Computed values

Within r²SCAN+U + SOC, SrNiO3 in P63mc is found to have an intrinsic S at 900 K of 145 μV/K.
Within r²SCAN + SOC, WTe2 in #187 (remark: The undoped crystal's own electrons and holes change the coefficient by 10 μV/K or more up to 10¹⁹ per cm³ at 900 K, and the second set's often at heavier doping and lower temperature too. Those values hang on the gap, and on giving electrons and holes the same relaxation time. r2SCAN usually makes a gap too narrow. HSE06 gives these bands a gap of 0.97 eV) is found to have an intrinsic S at 600 K of -92 μV/K and an intrinsic S at 900 K of -112 μV/K.
BaIr2B2 in #139 was studied in r²SCAN + SOC (remark: The undoped crystal's own electrons and holes change the coefficient by 10 μV/K or more up to 10²¹ per cm³ at 300 K, up to 10²¹ at 600 K and up to 10²¹ at 900 K, and the second set's often at heavier doping and lower temperature too. Those values hang on the overlap, and on giving electrons and holes the same relaxation time. r2SCAN can close a real gap. HSE06 gives these bands no gap), where its intrinsic S at room temperature equals 5 μV/K, its intrinsic S at 600 K equals 10 μV/K and its intrinsic S at 900 K equals 10 μV/K.
Sb3SeS3 in #2 was studied in HSE06 + SOC, where its intrinsic Seebeck coefficient along the direction of highest electrical conductivity at room temperature equals -4 μV/K, its intrinsic Seebeck coefficient along the direction of highest electrical conductivity at 600 K equals -7 μV/K, its intrinsic Seebeck coefficient along the direction of highest electrical conductivity at 900 K equals -10 μV/K, its undoped Seebeck coefficient along the second-best conducting direction at room temperature equals 27 μV/K, its undoped Seebeck coefficient along the second-best conducting direction at 600 K equals 48 μV/K and its undoped Seebeck coefficient along the second-best conducting direction at 900 K equals 61 μV/K.
Within r²SCAN + SOC, PtSnS4 in #12 is found to have an intrinsic Seebeck coefficient along the direction of highest electrical conductivity at 900 K of -327 μV/K, an undoped Seebeck coefficient along the second-best conducting direction at 900 K of 478 μV/K and an intrinsic Seebeck coefficient along the least conductive principal axis at 900 K of 116 μV/K.
La3Si3Cl2 in #12 was studied in r²SCAN + SOC (remark: The undoped crystal's own electrons and holes change the coefficient by 10 μV/K or more up to 10²¹ per cm³ at 300 K, up to 10²¹ at 600 K and up to 10²¹ at 900 K, and the second set's often at heavier doping and lower temperature too. Those values, of which some even have their sign reversed, hang on the overlap, and on giving electrons and holes the same relaxation time. r2SCAN can close a real gap. HSE06 gives these bands no gap), where its intrinsic Seebeck coefficient along the least conductive principal axis at room temperature equals 17 μV/K, its intrinsic Seebeck coefficient along the least conductive principal axis at 600 K equals 14 μV/K and its intrinsic Seebeck coefficient along the least conductive principal axis at 900 K equals 5 μV/K.
VP2 in #12 was studied in r²SCAN + SOC (remark: The undoped crystal's own electrons and holes change the coefficient by 10 μV/K or more up to 10²¹ per cm³ at 300 K, up to 10²¹ at 600 K and up to 10²¹ at 900 K, and the second set's often at heavier doping and lower temperature too. Those values, of which some even have their sign reversed, hang on the overlap, and on giving electrons and holes the same relaxation time. r2SCAN can close a real gap. HSE06 gives these bands no gap), where its intrinsic Seebeck coefficient along the direction of highest electrical conductivity at room temperature equals -31 μV/K, its intrinsic Seebeck coefficient along the direction of highest electrical conductivity at 600 K equals -58 μV/K, its intrinsic Seebeck coefficient along the direction of highest electrical conductivity at 900 K equals -62 μV/K, its undoped Seebeck coefficient along the second-best conducting direction at room temperature equals 22 μV/K, its undoped Seebeck coefficient along the second-best conducting direction at 600 K equals 26 μV/K and its undoped Seebeck coefficient along the second-best conducting direction at 900 K equals 34 μV/K.
Rb2Sn2O3 in R-3m was studied in r²SCAN + SOC, where its intrinsic S at 600 K equals 283 μV/K and its intrinsic S at 900 K equals 163 μV/K.
Within r²SCAN + SOC, CuBSeS in Cc is found to have an intrinsic S at 900 K of -258 μV/K.
Within HSE06 + SOC, ZnInGaTe2Se2 in #5 is found to have an intrinsic S at 900 K of -413 μV/K.
OsTe2 in Pnnm was studied in HSE06 + SOC, where its undoped a-axis Seebeck coefficient at 600 K equals -13 μV/K, its undoped a-axis Seebeck coefficient at 900 K equals -89 μV/K, its thermopower S (undoped, b direction, 600 K) equals -44 μV/K, its thermopower S (undoped, b direction, 900 K) equals 18 μV/K, its Seebeck tensor component S_cc at 600 K without doping equals -169 μV/K and its Seebeck tensor component S_cc at 900 K without doping equals -163 μV/K.
Within r²SCAN + SOC, SbSiSe3 in #148 (remark: The undoped crystal's own electrons and holes change the coefficient by 10 μV/K or more up to 10¹⁹ per cm³ at 900 K, and the second set's often at heavier doping and lower temperature too. Those values hang on the gap, and on giving electrons and holes the same relaxation time. r2SCAN usually makes a gap too narrow. HSE06 gives these bands a gap of 0.89 eV) is found to have an undoped a-axis Seebeck coefficient at 600 K of -435 μV/K, an undoped a-axis Seebeck coefficient at 900 K of -243 μV/K, a Seebeck tensor component S_cc at 600 K without doping of 280 μV/K and a Seebeck tensor component S_cc at 900 K without doping of 256 μV/K.
Within r²SCAN + SOC, HoCuGe in #194 (remark: The undoped crystal's own electrons and holes change the coefficient by 10 μV/K or more up to 10²¹ per cm³ at 300 K, up to 10²¹ at 600 K and up to 10²¹ at 900 K, and the second set's often at heavier doping and lower temperature too. Those values, of which some even have their sign reversed, hang on the overlap, and on giving electrons and holes the same relaxation time. r2SCAN can close a real gap. In the DFT code and without spin-orbit coupling, HSE06 gives these bands no gap) is found to have an intrinsic S at room temperature of -13 μV/K, an intrinsic S at 600 K of -25 μV/K and an intrinsic S at 900 K of -33 μV/K.
Within HSE06 + SOC, Na2ZnGe in #63 is found to have an intrinsic S at room temperature of -24 μV/K, an intrinsic S at 600 K of -35 μV/K and an intrinsic S at 900 K of -45 μV/K.
BaCa2Bi2 in #164 was studied in HSE06 + SOC, where its undoped a-axis Seebeck coefficient at 600 K equals -648 μV/K, its undoped a-axis Seebeck coefficient at 900 K equals -462 μV/K and its Seebeck tensor component S_cc at 600 K without doping equals 292 μV/K.
Cu2HgSiSeS3 in #8 was studied in r²SCAN + SOC (remark: The undoped crystal's own electrons and holes change the coefficient by 10 μV/K or more up to 10¹⁸ per cm³ at 600 K and up to 10¹⁹ at 900 K, and the second set's often at heavier doping and lower temperature too. Those values, of which some even have their sign reversed, hang on the gap, and on giving electrons and holes the same relaxation time. r2SCAN usually makes a gap too narrow. HSE06 gives these bands a gap of 1.39 eV), where its intrinsic Seebeck coefficient along the least conductive principal axis at room temperature equals -770 μV/K, its intrinsic Seebeck coefficient along the least conductive principal axis at 600 K equals -318 μV/K and its intrinsic Seebeck coefficient along the least conductive principal axis at 900 K equals -189 μV/K.
K2SiAs2 in #72 was studied in r²SCAN + SOC, where its intrinsic S at 900 K equals -137 μV/K.
Ba2Bi2S5 in C2/m was studied in r²SCAN + SOC (remark: The undoped crystal's own electrons and holes change the coefficient by 10 μV/K or more up to 10¹⁸ per cm³ at 900 K, and the second set's often at heavier doping and lower temperature too. Those values hang on the gap, and on giving electrons and holes the same relaxation time. r2SCAN usually makes a gap too narrow. HSE06 gives these bands a gap of 1.28 eV), where its intrinsic S at 600 K equals 133 μV/K and its intrinsic S at 900 K equals 124 μV/K.
Within r²SCAN + SOC, Sr3CrN3 in #176 (remark: The undoped crystal's own electrons and holes change the coefficient by 10 μV/K or more up to 10²⁰ per cm³ at 300 K, up to 10²¹ at 600 K and up to 10²¹ at 900 K, and the second set's often at heavier doping and lower temperature too. Those values, of which some even have their sign reversed, hang on the overlap, and on giving electrons and holes the same relaxation time. r2SCAN can close a real gap. HSE06 gives these bands no gap) is found to have an undoped a-axis Seebeck coefficient at room temperature of -14 μV/K, an undoped a-axis Seebeck coefficient at 600 K of -25 μV/K, an undoped a-axis Seebeck coefficient at 900 K of -33 μV/K, a Seebeck tensor component S_cc at room temperature without doping of -4 μV/K, a Seebeck tensor component S_cc at 600 K without doping of -4 μV/K and a Seebeck tensor component S_cc at 900 K without doping of -4 μV/K.
TaO2 in I41/a was studied in HSE06 + SOC, where its undoped a-axis Seebeck coefficient at 600 K equals -934 μV/K, its undoped a-axis Seebeck coefficient at 900 K equals -666 μV/K, its Seebeck tensor component S_cc at 600 K without doping equals -121 μV/K and its Seebeck tensor component S_cc at 900 K without doping equals -125 μV/K.
Within r²SCAN + SOC, YRhGe2 in #71 (remark: The undoped crystal's own electrons and holes change the coefficient by 10 μV/K or more up to 10²¹ per cm³ at 300 K, up to 10²¹ at 600 K and up to 10²¹ at 900 K, and the second set's often at heavier doping and lower temperature too. Those values, of which some even have their sign reversed, hang on the overlap, and on giving electrons and holes the same relaxation time) is found to have an undoped a-axis Seebeck coefficient at room temperature of 2 μV/K, an undoped a-axis Seebeck coefficient at 600 K of 3 μV/K, an undoped a-axis Seebeck coefficient at 900 K of 2 μV/K, a thermopower S (undoped, b direction, 300 K) of -25 μV/K, a thermopower S (undoped, b direction, 600 K) of -41 μV/K and a thermopower S (undoped, b direction, 900 K) of -44 μV/K.
Within HSE06 + SOC, AgSn2TeS3 in #166 is found to have an intrinsic S at room temperature of -191 μV/K, an intrinsic S at 600 K of -95 μV/K and an intrinsic S at 900 K of -97 μV/K.
Within r²SCAN + SOC, CrB-type ZrSi (remark: The undoped crystal's own electrons and holes change the coefficient by 10 μV/K or more up to 10²¹ per cm³ at 300 K, up to 10²¹ at 600 K and up to 10²¹ at 900 K, and the second set's often at heavier doping and lower temperature too. Those values, of which some even have their sign reversed, hang on the overlap, and on giving electrons and holes the same relaxation time. HSE06 gives these bands no gap) is found to have a Seebeck tensor component S_cc at room temperature without doping of -10 μV/K, a Seebeck tensor component S_cc at 600 K without doping of -18 μV/K and a Seebeck tensor component S_cc at 900 K without doping of -25 μV/K.
CuMo2SbO8 in #15 was studied in r²SCAN + SOC (remark: The undoped crystal's own electrons and holes change the coefficient by 10 μV/K or more up to 10¹⁹ per cm³ at 600 K and up to 10²⁰ at 900 K, and the second set's often at heavier doping and lower temperature too. Those values, of which some even have their sign reversed, hang on the gap, and on giving electrons and holes the same relaxation time. r2SCAN usually makes a gap too narrow. HSE06 gives these bands a gap of 1.51 eV; The holes are so heavy that they may hop rather than move in bands, which the calculation assumes), where its intrinsic Seebeck coefficient along the direction of highest electrical conductivity at 600 K equals -596 μV/K, its intrinsic Seebeck coefficient along the direction of highest electrical conductivity at 900 K equals -428 μV/K, its undoped Seebeck coefficient along the second-best conducting direction at 600 K equals -432 μV/K and its undoped Seebeck coefficient along the second-best conducting direction at 900 K equals -326 μV/K.